DFT results

At the HSE06 hybrid DFT level, Hf₂ZrCaO₇ (space group C2) (under biaxial strain of +2% in the (001) plane) shows a lattice constant a of 6.952 Å, a lattice constant b of 9.454 Å, a lattice constant c of 5.370 Å, a density of 5.743 g/cm³, a mean distance to the nearest neighbour of 2.008 Å and a shortest distance from O to its first shell of neighbours of 1.957 Å.
According to r2SCAN meta-GGA, NbZr₃Hf₂N₆ (space group C2/m) has an electrons per atom (filled shells, N 2p) of 4.1 and a band centre from the Fermi level (filled shells, N 2p) of -5.64 eV.
According to r²SCAN+U, BaFeP₂O₈ (space group C2/m) has a volume of 13.5 Å³ per atom.
According to r2SCAN meta-GGA, La2CF2 (space group P-3m1) has an energy of formation of -2.54 eV per atom.
According to r2SCAN meta-GGA, omega-Nb (space group P6/mmm) has a lowest optical phonon at the zone centre (negative if imaginary) of -163.1 cm⁻¹.
According to r2SCAN meta-GGA, Sc₂MgO₄ (space group Fd3̄m) (remark: without LO-TO splitting) has a top optical phonon of 629 cm⁻¹.
At the HISS level, an ordered Mg₀.₄Zn₀.₆S₀.₂Se₀.₈(112̄0) slab (space group R3m) (6.0 Å thin film) shows a surface electron affinity of 3.06 eV.
According to r2SCAN meta-GGA, Sn₂FeY₂ (space group C2/m) has a states at the Fermi level per eV per atom of its element (Y 4d) of 0.66, a states at the Fermi level per eV per atom of its element (Fe 3d) of 0.83, a states at the Fermi level per eV per atom of its element (Sn 5s) of 0.012 and a states at the Fermi level per eV per atom of its element (Sn 5p) of 0.17.
At the r²SCAN+rVV10 level, SbTe₃ (space group P4/mmm) shows a volume of 31.3 Å³ per atom.
According to r2SCAN meta-GGA, ordered HfVGe₀.₅Si₀.₅ (space group P4mm) has a mean Bader basin volume (Hf) of 15.2 Å³, a mean Bader basin volume (V) of 12.0 Å³, a mean Bader basin volume (Ge) of 21.4 Å³ and a mean Bader basin volume (Si) of 20.8 Å³.
According to r2SCAN meta-GGA, Cu₂C₃S₃ (space group P1̄) has a states at the Fermi level per eV per atom of its element (Cu 3d) of 0.18, a states at the Fermi level per eV per atom of its element (C 2p) of 0.039 and a states at the Fermi level per eV per atom of its element (S 3p) of 0.18.
At the r2SCAN meta-GGA level, a crystalline Cu₃Pt gate on amorphous HfO₂, interfacial oxygen 4.5 nm⁻² (remark: a learned potential made the glass; this method failed its lab check) shows an effective work function of 5.889 eV.
At the r²SCAN+U level, ScCrNbO6 (space group P-31c) shows an energy of formation of -2.90 eV per atom.
At the r2SCAN meta-GGA level, SnGa₂In₉ (space group P4/mmm) shows a plasma frequency of 8.75 eV, a rms Fermi velocity of 13.0 ×10⁵ m/s, a resistivity times mean free path of 8.88 ×10⁻¹⁶ Ω m², a lowest plasma frequency of 8.38 eV, a highest plasma frequency of 8.93 eV and a resistivity times mean free path along best axis of 8.52 ×10⁻¹⁶ Ω m².
According to r2SCAN meta-GGA, Nb₅Ta₂Ti₄ (space group P1̄) has a states at the Fermi level of 1.46 per eV per atom.
At the r2SCAN meta-GGA level, Pd₄MnLa₂As₃ (space group P4̄m2) shows an elastic constant (C11) of 161 GPa, an elastic constant (C12) of 66.6 GPa, an elastic constant (C13) of 98.3 GPa, an elastic constant (C33) of 130 GPa, an elastic constant (C44) of 38.8 GPa and an elastic constant (C66) of 31.7 GPa.
At the r²SCAN with HSE06 band edges level, TiSi2 on Si(111) shows an electron barrier of 0.455 eV and a hole barrier of 0.664 eV. In the lab, TiSi2 on Si shows a Schottky barrier for electrons of 0.61 eV (n-type) and a Schottky barrier for holes of 0.49 eV (p-type).
At the MGGAC level, B3GaAs4 (space group P3m1) (on the lattice of B3GaP4) shows a density of states within about 0.2 eV of the Fermi level of 0.079 states/eV per atom.
According to PBEsol+DMFT, Be substituting for Co in Heusler Co₂MnSi (space group Fm3̄m) (1 out of 16) has a largest lasting moment of a d shell in the paramagnet of 3.273 μB and a largest instantaneous moment of a d shell of 3.478 μB.
According to r²SCAN+rVV10, ZrPdTe₂ (space group P2₁/c) has a states at Fermi level with spin-orbit coupling of 0.13 per eV per atom.
According to r2SCAN meta-GGA, CuS (space group F4̄3m) has a reflectance (450 nm) of 21 %, a reflectance (550 nm) of 82 %, a reflectance (633 nm) of 88 % and a reflectance (650 nm) of 88 %.
According to DFT (PBEsol), LaCu2Ga3 (space group P6/mmm) has a resistivity times mean free path, ρλ (in the basal plane) of 13.68 10⁻¹⁶ Ω m², a resistivity times mean free path, ρλ (along c) of 15.83 10⁻¹⁶ Ω m², a Poisson's ratio (Hill average) of 0.267, a longitudinal speed of sound in a polycrystal of 4.716 km/s, a transverse speed of sound in a polycrystal of 2.660 km/s and an elastic Debye temperature of 343.3 K.
According to r²SCAN+rVV10 with HSE06 band edges, a Cs antisite on the Er site in ZnErCsSe₃ (space group Cmcm) (optimal growth conditions for forming the defect) (remark: further charges may be stable) has a formation energy with Fermi level in mid gap of 1.81 eV.
At the r²SCAN+rVV10 level, SnInCa₄P₂ (space group Amm2) shows a states at the Fermi level of 0.26 per eV per atom.